When the Co-Ir compound Co₇Ir [I4/mmm] is calculated with r2SCAN (remark: another spin order may be lower), the magnetic moment is 14.44 μB/formula unit.

We ran r2SCAN on the La-Zr-Ta compound La₃Zr₅Ta₂ [Pmc2₁] and found that its magnetic moment is 0.04 μB/formula unit.

When AlGaInCoIr₂Ti₃ [Pm] is calculated with LDA, the magnetic moment is 0.19 μB/formula unit.

When the Fe-Cu-Al-In compound Fe₂Cu₄Al₅In₃ [C2] is calculated with r2SCAN (remark: another spin order may be lower), the magnetic moment is 3.52 μB/formula unit.

We ran WC on Mn₂NiAuSb₂ (manganese nickel gold antimonide) [R3m] and found that its magnetic moment is 8.83 μB/formula unit.

We ran r2SCAN on the La-Sc-Co compound LaScCo₁₀ [Pmmm] and found that its magnetic moment is 15.59 μB/formula unit.

We ran r2SCAN+rVV10 on ZnBiO₂F [P4mm] and found that its magnetic moment is 0.00 μB/formula unit.

When Cs₂KNi₂F₇ (cesium potassium nickel fluoride) [I4/mmm] is calculated with PBE+U, the magnetic moment is 0.00 μB/formula unit.

We ran optB86b-vdW on Mg₂N (magnesium nitride) [R-3m] and found that its magnetic moment is 0.00 μB/formula unit.

We ran r2SCAN on Ni₁₄AlP (nickel aluminum phosphide) [P4/mmm] and found that its magnetic moment is 7.78 μB/formula unit.

We ran PBE on hexagonal CoMnGe [P6₃/mmc] and found that its magnetic moment is 3.17 μB/formula unit.

We ran r2SCAN+rVV10 on Ni₃InP₅ (nickel indium phosphide) [P2₁] and found that its magnetic moment is 0.00 μB/formula unit.

We ran PBE on BaMgCu4 [P6/mmm] and found that its magnetic moment is 0.00 μB/formula unit.

We ran r2SCAN on NdSF [P4/nmm] (remark: 4f moments left out) and found that its magnetic moment is 0.00 μB/formula unit.

We ran r2SCAN on Mg₃BaGeN₄ [Cm] and found that its magnetic moment is 0.00 μB/formula unit.

When MgBiSb2 [P21/m] is calculated with r2SCAN+rVV10, the magnetic moment is 0.00 μB/formula unit.